r²SCAN gives Mn5B6 (space group Cmmm) (spins ferromagnetic) a cell volume per atom of 8.2 Å³ per atom. r²SCAN predicts that MnCoIrGa (space group F-43m) has a cell volume per atom of 13.1 Å³ per atom.